First-principles data

La6O12W (R-3)
functional: r2SCAN
average Bader volume of La: 18.9 Å3
average Bader volume of W: 9.0 Å3
average Bader volume of O: 15.2 Å3

O4RhSb (Cmmm)
functional: r2SCAN
average Bader volume of Rh: 11.7 Å3
average Bader volume of Sb: 9.3 Å3
average Bader volume of O: 11.5 Å3

C4HfNb5 (C2/m)
functional: r2SCAN
average Bader volume of Hf: 10.5 Å3
average Bader volume of Nb: 15.1 Å3
average Bader volume of C: 11.8 Å3

BaIn2Pd4 (I4/mcm)
functional: r2SCAN
average Bader volume of Ba: 26.1 Å3
average Bader volume of Pd: 20.2 Å3
average Bader volume of In: 19.9 Å3

AuMnZn2 (Fm-3m)
functional: r2SCAN
average Bader volume of Mn: 12.4 Å3
average Bader volume of Au: 21.4 Å3
average Bader volume of Zn: 12.9 Å3

BaBe2N2 (I4/mcm)
functional: r2SCAN
average Bader volume of Ba: 24.4 Å3
average Bader volume of Be: 1.8 Å3
average Bader volume of N: 19.6 Å3

CaMgSn6 (P4/mmm)
functional: r2SCAN
average Bader volume of Ca: 14.6 Å3
average Bader volume of Mg: 8.1 Å3
average Bader volume of Sn: 31.1 Å3

BaF6RbV (P3m1)
functional: r2SCAN+U
average Bader volume of Rb: 21.4 Å3
average Bader volume of Ba: 23.1 Å3
average Bader volume of V: 7.7 Å3
average Bader volume of F: 13.6 Å3

Ni2PdPt8 (C2/m)
functional: r2SCAN
average Bader volume of Ni: 9.8 Å3
average Bader volume of Pd: 13.7 Å3
average Bader volume of Pt: 15.9 Å3

Ba3Cu2K2S10Sb2 (C2/m)
functional: r2SCAN+rVV10
average Bader volume of K: 21.6 Å3
average Bader volume of Ba: 25.5 Å3
average Bader volume of Cu: 13.0 Å3
average Bader volume of Sb: 24.5 Å3
average Bader volume of S: 28.1 Å3

Al2Pd4Sr3 (C2/m)
functional: r2SCAN
average Bader volume of Sr: 20.6 Å3
average Bader volume of Pd: 30.1 Å3
average Bader volume of Al: 15.0 Å3

ordered GeTe0.5Se0.25S0.25 (Fmm2)
functional: r2SCAN+rVV10
average Bader volume of Ge: 19.8 Å3
average Bader volume of Te: 31.6 Å3
average Bader volume of Se: 28.4 Å3
average Bader volume of S: 26.7 Å3

Ca2Cu4Ga3 (Cmce)
functional: r2SCAN
average Bader volume of Ca: 13.4 Å3
average Bader volume of Cu: 17.1 Å3
average Bader volume of Ga: 18.9 Å3

AlSc3Zn8 (R3m)
functional: r2SCAN
average Bader volume of Sc: 12.3 Å3
average Bader volume of Zn: 17.4 Å3
average Bader volume of Al: 17.9 Å3

Rb5Pa3Te8 (R-3m)
functional: r2SCAN+rVV10
average Bader volume of Rb: 29.6 Å3
average Bader volume of Pa: 24.9 Å3
average Bader volume of Te: 52.1 Å3

C14H17FO4 (P-1)
functional: r2SCAN+rVV10
average Bader volume of C: 8.5 Å3
average Bader volume of H: 5.9 Å3
average Bader volume of O: 15.1 Å3
average Bader volume of F: 14.6 Å3

CaIn2S4 (Cmcm)
functional: r2SCAN
average Bader volume of Ca: 13.5 Å3
average Bader volume of In: 15.2 Å3
average Bader volume of S: 27.0 Å3

ordered Mg0.5Zn1.5Hf (P4/mmm)
functional: r2SCAN
average Bader volume of Mg: 6.3 Å3
average Bader volume of Hf: 16.8 Å3
average Bader volume of Zn: 21.7 Å3

Al4MgS7 (Pmn21)
functional: r2SCAN
average Bader volume of Mg: 7.5 Å3
average Bader volume of Al: 5.3 Å3
average Bader volume of S: 35.0 Å3

Al3La9N2 (P-3m1)
functional: r2SCAN
average Bader volume of La: 26.9 Å3
average Bader volume of Al: 40.0 Å3
average Bader volume of N: 13.7 Å3

GaPd2Pt (Fmmm)
functional: r2SCAN
average Bader volume of Pd: 15.4 Å3
average Bader volume of Pt: 17.6 Å3
average Bader volume of Ga: 10.9 Å3

CoPd2Sc3 (P4/mmm)
functional: r2SCAN
average Bader volume of Sc: 10.9 Å3
average Bader volume of Co: 21.4 Å3
average Bader volume of Pd: 24.4 Å3

La2Pd3 (Cmce)
functional: r2SCAN
average Bader volume of La: 22.5 Å3
average Bader volume of Pd: 22.8 Å3

MgZrGaAl (Pmmm)
functional: r2SCAN
average Bader volume of Mg: 6.0 Å3
average Bader volume of Zr: 18.5 Å3
average Bader volume of Ga: 25.2 Å3
average Bader volume of Al: 22.3 Å3